LDA gives an atomically thin sheet of trigonal TiPI (P3m1) (thickness of 4 layers) a cleavage energy Ecl of 0.46 J/m^2.